Computed values

We ran HSE06 + spin-orbit coupling on the Ga₀.₅₆₂₅Al₀.₄₃₇₅P/AlP₀.₉₃₇₅As₀.₀₆₂₅ heterojunction, pseudomorphic on GaP(001) and found that its electron barrier from the first layer into the second is -0.355 eV, its hole barrier from the first layer into the second is 0.275 eV, its computed first layer's gap is 2.216 eV and its computed second layer's gap is 2.135 eV.
When CuZnPtO4 (Imma) is calculated with HSE06, the electronic permittivity is 5.06, the refractive index is 2.25, the birefringence is 0.284, the reflectance below the gap is 0.148 and the electronic polarisability is 10.7 Å³ per formula unit.
We ran HSE06 on Cr₂La₂CSi₂ (I4/mmm, No. 139) and found that its density of states within about 0.4 eV of the Fermi level is 0.390 states/eV per atom.
When Ta₂BaKO₆ (P4/mmm, No. 123) is calculated with r2SCAN, the root-mean-square Fermi velocity is 6.32 10⁵ m/s, the plasma frequency along a is 3.85 eV, the plasma frequency along b is 3.85 eV and the plasma frequency along c is 3.70 eV.
We ran r2SCAN and r2SCAN+rVV10 on SrAg2SiSe3S (P1) (remark: signs depend on the cell's orientation) and found that its ions' part of the Pockels coefficient (r11) is -1.26 pm/V, its ions' part of the Pockels coefficient (r43) is 1.46 pm/V, its ions' part of the Pockels coefficient (r22) is -1.05 pm/V, its ions' part of the Pockels coefficient (r32) is 1.37 pm/V, its ions' part of the Pockels coefficient (r53) is 0.99 pm/V and its ions' part of the Pockels coefficient (r21) is 1.01 pm/V.
We ran r2SCAN+U shifted to the HSE06 gap on CrTa2O5N (P1) and found that its refractive index at 589 nm (at 33° from b) is 2.37, its refractive index at 589 nm (at 33° from a) is 2.42 and its refractive index at 589 nm (at 15° from c) is 2.61.
We ran HSE06 + spin-orbit coupling on electrons in the conduction band of SrSnP₂O₈ (C2/c, No. 15) and found that its Seebeck coefficient at 900 K (doping 1e+18 per cm³) is -585 μV/K, its Seebeck coefficient at 900 K (doping 1e+19 per cm³) is -388 μV/K, its Seebeck coefficient at 900 K (doping 1e+20 per cm³) is -201 μV/K and its Seebeck coefficient at 900 K (doping 1e+21 per cm³) is -70 μV/K.
We ran r2SCAN+SOC on Al₃GaInSb₅ (Imm2, No. 44) and found that its hole mass (harmonic mean over directions) is 0.127 m_e.
We ran r2SCAN on Pd₅MgY₄ (P4/mmm, No. 123) and found that its interband ε2 (0.5 eV) is 67, its interband ε2 (0.75 eV) is 22, its interband ε2 (1 eV) is 19, its interband ε2 (1.25 eV) is 18, its interband ε2 (1.5 eV) is 14 and its interband ε2 (2 eV) is 7.8.
We ran r2SCAN+rVV10 on SrBaSiO₄ (P2₁/m, No. 11) and found that its volume is 15.5 Å³ per atom.
We ran r2SCAN on Zn₃Pt₂NiHf₃ (P6̄2m, No. 189) and found that its reflectance (450 nm) is 53 %, its reflectance (550 nm) is 58 %, its reflectance (633 nm) is 56 % and its reflectance (650 nm) is 56 %.
When electrons in the conduction band of Al₃ScC₃ (P6₃/mmc, No. 194) is calculated with r2SCAN + spin-orbit coupling (remark: The undoped crystal's own electrons and holes change the coefficient by 10 μV/K or more up to 10¹⁹ per cm³ at 600 K and up to 10²⁰ at 900 K, and the second set's often at heavier doping and lower temperature too. Those values hang on the gap, and on giving electrons and holes the same relaxation time. r2SCAN usually makes a gap too narrow. HSE06 gives these bands a gap of 0.74 eV), the highest power factor over relaxation time (300 K) is 12 ×10¹⁰ W/(m K² s), the highest power factor over relaxation time (600 K) is 36 ×10¹⁰ W/(m K² s) and the highest power factor over relaxation time (900 K) is 63 ×10¹⁰ W/(m K² s).